Simulation summary

Crystal	Space group	Case	Method	Result	expt.
TlNiAsO4	R-3	-	harmonic phonons (r²SCAN, with PBEsol+U's Born charges)	upper-to-lower edge frequency ratio of the lowest phonon band gap (r2SCAN, 1 if no gap) 1.2; vibrational zero-point energy at the r²SCAN level 62.9 meV atom⁻¹; r2SCAN vibrational entropy at 298 K 175.0 J/(mol K); harmonic heat capacity at 298 K by r2SCAN 135.1 J/(mol K)	-
BiSc3Te2	Cmcm	-	r²SCAN+rVV10, harmonic	upper-to-lower edge frequency ratio of the lowest phonon band gap (r2SCAN, 1 if no gap) 1.27; vibrational zero-point energy at the r²SCAN level 26.4 meV atom⁻¹; r2SCAN vibrational entropy at 298 K 223.8 J/(mol K)	-
HgBr2	R-3m	-	r²SCAN+rVV10, harmonic	upper-to-lower edge frequency ratio of the lowest phonon band gap (r2SCAN, 1 if no gap) 1; vibrational zero-point energy at the r²SCAN level 15.8 meV atom⁻¹; r2SCAN vibrational entropy at 298 K 155.4 J/(mol K)	HgBr2 (Cmc21): standard entropy = 170.3 J/(mol K) (single crystal, 298 K)
Li2Mg3Si2	R3m	element: Li	r²SCAN, harmonic	upper-to-lower edge frequency ratio of the lowest phonon band gap (r2SCAN, 1 if no gap) 1.04; vibrational zero-point energy at the r²SCAN level 45.6 meV atom⁻¹; r2SCAN vibrational entropy at 298 K 169.4 J/(mol K); average vibrational frequency of Li (r2SCAN) 294 1/cm; Li-sublattice mean force constant at the r2SCAN level 39 N/m; single-axis r.m.s. atomic displacement √⟨u²⟩ of Li at T = 0 K (r2SCAN meta-GGA) 0.0986 Å	-
Th2PbC	R-3m	element: Pb	r²SCAN, harmonic	upper-to-lower edge frequency ratio of the lowest phonon band gap (r2SCAN, 1 if no gap) 2.25; vibrational zero-point energy at the r²SCAN level 28.6 meV atom⁻¹; r2SCAN vibrational entropy at 298 K 165.6 J/(mol K); average vibrational frequency of Pb (r2SCAN) 59 1/cm; Pb-sublattice mean force constant at the r2SCAN level 55 N/m; single-axis r.m.s. atomic displacement √⟨u²⟩ of Pb at T = 0 K (r2SCAN meta-GGA) 0.0419 Å	-
LiNbWO6	R3	-	r²SCAN, harmonic	upper-to-lower edge frequency ratio of the lowest phonon band gap (r2SCAN, 1 if no gap) 1.25; vibrational zero-point energy at the r²SCAN level 72.1 meV atom⁻¹; r2SCAN vibrational entropy at 298 K 161.1 J/(mol K)	-
AgHg2GaS4	I-42m	-	r²SCAN, harmonic	upper-to-lower edge frequency ratio of the lowest phonon band gap (r2SCAN, 1 if no gap) 1.35; vibrational zero-point energy at the r²SCAN level 31.3 meV atom⁻¹; r2SCAN vibrational entropy at 298 K 317.6 J/(mol K)	-
ordered ZnSe0.25S0.75	P-43m	-	r²SCAN+rVV10, harmonic	upper-to-lower edge frequency ratio of the lowest phonon band gap (r2SCAN, 1 if no gap) 1.04; vibrational zero-point energy at the r²SCAN level 37.3 meV atom⁻¹; r2SCAN vibrational entropy at 298 K 61.4 J/(mol K)	-
WSi	P4/nmm	-	r²SCAN, harmonic	upper-to-lower edge frequency ratio of the lowest phonon band gap (r2SCAN, 1 if no gap) 1.3; vibrational zero-point energy at the r²SCAN level 46.3 meV atom⁻¹; r2SCAN vibrational entropy at 298 K 48.8 J/(mol K)	-
Ti3O4	Pnma	-	r²SCAN, harmonic	upper-to-lower edge frequency ratio of the lowest phonon band gap (r2SCAN, 1 if no gap) 1; vibrational zero-point energy at the r²SCAN level 77.3 meV atom⁻¹; r2SCAN vibrational entropy at 298 K 92.4 J/(mol K); C_V per unit volume at 298 K (r²SCAN, harmonic) 3.22 MJ/(m³·K)	-
Cu3As	Pm-3m	-	r²SCAN, harmonic	upper-to-lower edge frequency ratio of the lowest phonon band gap (r2SCAN, 1 if no gap) 1; vibrational zero-point energy at the r²SCAN level 24.4 meV atom⁻¹; r2SCAN vibrational entropy at 298 K 152.8 J/(mol K)	Cu3As (phase not stated): standard entropy = 137.2 J/(mol K) (298 K)
Ho2Ge2O7	Fd-3m	element: Ho	r²SCAN, harmonic	upper-to-lower edge frequency ratio of the lowest phonon band gap (r2SCAN, 1 if no gap) 1.01; vibrational zero-point energy at the r²SCAN level 71.2 meV atom⁻¹; r2SCAN vibrational entropy at 298 K 198 J/(mol K); average vibrational frequency of Ho (r2SCAN) 135 1/cm; Ho-sublattice mean force constant at the r2SCAN level 253 N/m; single-axis r.m.s. atomic displacement √⟨u²⟩ of Ho at T = 0 K (r2SCAN meta-GGA) 0.0312 Å	-
Pd5CdSb	P4/mmm	-	r²SCAN, harmonic	upper-to-lower edge frequency ratio of the lowest phonon band gap (r2SCAN, 1 if no gap) 1; vibrational zero-point energy at the r²SCAN level 24.1 meV atom⁻¹; r2SCAN vibrational entropy at 298 K 274.4 J/(mol K)	-
K2Cd4MnO4(ClO4)(OH)8	P1	-	r²SCAN, harmonic	upper-to-lower edge frequency ratio of the lowest phonon band gap (r2SCAN, 1 if no gap) 1.1; vibrational zero-point energy at the r²SCAN level 122.9 meV atom⁻¹; r2SCAN vibrational entropy at 298 K 694 J/(mol K)	-
KNa3WO5	C2/m	-	r²SCAN, harmonic	upper-to-lower edge frequency ratio of the lowest phonon band gap (r2SCAN, 1 if no gap) 1.09; vibrational zero-point energy at the r²SCAN level 58.2 meV atom⁻¹; r2SCAN vibrational entropy at 298 K 234 J/(mol K)	-
ZnCN2	I-42d	-	r²SCAN, harmonic	upper-to-lower edge frequency ratio of the lowest phonon band gap (r2SCAN, 1 if no gap) 1.21; vibrational zero-point energy at the r²SCAN level 105.2 meV atom⁻¹; r2SCAN vibrational entropy at 298 K 74.0 J/(mol K)	-